Computed values

With r2SCAN+rVV10, we obtain for CoMn2O6 (C2/m, #12) (remark: not the ground state) a volume of the conventional unit cell of 183.7 Å³ and a number of atoms in the cell of 18. With DFT-r2SCAN, we obtain for WMo (Imma) a cell volume of 126.2 Å³ and a number of atoms in the cell of 8. Calculations on BaLa2O4 (P63mc) with r2SCAN+rVV10 yield a volume of the unit cell of 246.1 Å³ and a number of atoms in the cell of 14. Calculations on NaLi3ZrSe4 (P-43m) with DFT-PBEsol yield a unit-cell volume of 244.4 Å³ and a number of atoms in the cell of 9.